Calculated properties

According to HSE06+BSE, CsAs4N3O6 (space group P6/mmm) has an Eb^exc of the direct-exciton ground state of 1.341 eV, a reflectance at 589 nm of 11.04 % and a RI at 589 nm of 1.995. At the the study of a defect in HSE06 (with r²SCAN's lattice and size correction) level, a Cr(Cd) center in Cd2OS (space group I-42d) shows an ionisation energy of the defect's deepest level with respect to the nearer band edge (HSE06) of 0.50 eV. At the OFR2 level, the Ca-Pd-Ga compound CaPd4Ga6 (space group P-6m2) shows a formation energy per atom of -0.59 eV/atom. At the r²SCAN level, neodymium plutonium oxide (Nd6PuO12) (space group R-3) shows an in-plane (ab) hole effective mass of 37 m_e and an effective mass of holes in the c direction of 15 m_e. At the r²SCAN level, the Co-Zn-Al compound Co3ZnAl2 (space group P4/mmm) shows a cell volume per atom of 11.4 Å³/atom. At the HSE06 level, gold copper silicide (Au4CuSi) (space group Cmmm) shows a near-Fermi-level density of states (DOS, window half-width ≈ 0.2 eV) of 0.261 states/eV per atom. At the r²SCAN+rVV10 level, C14H28Cu2O20 (space group P-1) shows a μ_Cu of 0.73 μB. According to r²SCAN and r²SCAN+rVV10, La4Bi2S9 (space group Pnma) has a high-frequency dielectric constant of 8.54, an ionic dielectric constant of 17.6, a n of 2.92, an optical anisotropy Δn of 0.054, an electronic zero-frequency reflectivity R(0) of 0.240 and an electronic part of the polarisability (αel) of 63.1 Å³ per formula unit. At the r²SCAN+U and HSE06 level, silver nickel chromium fluoride (AgNiCrF6) (space group P-31c) shows a wavenumber of the most intense infrared band of 505 cm⁻¹, an intensity of the strongest IR band of 744 km/mol, a ΣI_IR of 2085 km/mol and a highest polar LO phonon frequency of 592 cm⁻¹. According to r²SCAN, CuGa(SO4)2 (space group C2/m) has a static dielectric constant of 6.7. According to HSE06, the (11-1) surface plane of AgHfO(PO4) (space group C2/c) (Ag termination above 2 O, from the bulk band edges) has a surface electron affinity χ of 3.24 eV. According to r²SCAN, Nb2Rh2InSb (space group I-42d) (remark: signs depend on the cell's orientation) has a piezoelectric strain tensor component d14 of 12.3 pC/N and a piezoelectric strain tensor component d36 of 12.6 pC/N. According to HSE06, interstitial H in chalcopyrite InGaP2 (space group I-42d) has a (+1/-1) CTL above the VBM of 1.37 eV and a (+1/-1) CTL below the CBM of 0.60 eV. According to r²SCAN, GaAlBP3 (space group Imm2) has a cell volume per atom of 17.3 Å³/atom. According to r²SCAN, Ba3Pt2In3 (space group Cmcm) has a free-carrier plasma frequency of 2.77 eV, a root-mean-square Fermi velocity of 3.70 ×10⁵ m/s, a bulk resistivity × electron mean free path of 25.4 ×10⁻¹⁶ Ω m², a minimum plasma frequency of 1.85 eV, an ωp,max of 3.70 eV and a product of bulk resistivity and mean free path (ρ0λ) along the optimal axis of 14.3 ×10⁻¹⁶ Ω m². At the r²SCAN level, the La-Mg-Pd compound LaMgPd (space group Pnma) shows a calculated Eg of 0.00 eV. According to r²SCAN+U, calcium aluminum vanadium oxide (Ca2AlVO5) (space group Cm) has an upper limit of the phonon spectrum of 896 cm⁻¹, a maximum longitudinal phonon frequency at the Gamma point of 889 cm⁻¹, a first moment of the normalized phonon density of states of 373 cm⁻¹, a Debye temperature θD from the average phonon frequency of 716 K, a max. phononic bandgap width of 0 cm⁻¹ and a zero-point energy (ZPE) of 69.4 meV/atom. At the HSE06 level, C3H7O5P (space group P21/c) shows a calculated minimum direct band gap of 7.03 eV and a calculated Eg (with SOC) of 6.91 eV. According to r²SCAN, the Sr-Ca-Sn compound SrCaSn (space group Pnma) (T/K = 300) has a κph of 2.0 W/m·K, a κL (isotopically pure) of 2.0 W/m·K, a κL at 100 nm grain size of 1.5 W/m·K, a lattice contribution to the thermal diffusivity of 1.8 mm²/s, an isochoric heat capacity Cv of 1.15 MJ/(m³ K) and a heat-capacity-weighted mean anharmonic linewidth relative to frequency (%) of 1.3. At the vdW-DF-cx level, SiSe2 (space group P-3m1) (on the lattice of SiS2) shows a lowest ω_opt(Γ) (< 0 if imaginary) of 141.9 cm⁻¹. At the r²SCAN level, Zr2Nb2C3 (space group R-3m) shows a bulk modulus B of 227 GPa. At the r²SCAN level, strontium iridium silicide (Sr2IrSi) (space group Amm2) shows an interband ε2 at 3 eV of 8.3 and an interband ε2 at 5 eV of 4.0. According to r²SCAN+rVV10, cesium barium niobium oxide (CsBaNbO4) (space group P21/m) has a Nb–O nearest-neighbor distance of 1.84 Å, a Ba–O nearest-neighbor distance of 2.61 Å and a Cs–O nearest-neighbor distance of 3.00 Å. At the r²SCAN+U level, Zr9VO20 (space group P1) shows a magnetic ordering (Curie) temperature of 0.31 K, a mean-field ordering temperature of 0.57 K, a Curie–Weiss temperature of 0.57 K, a total magnon bandwidth W_mag of 0.50 meV, a spin wave stiffness parameter Dsw of 1.0 meV Å² and a micromagnetic exchange constant of 0.00 pJ/m.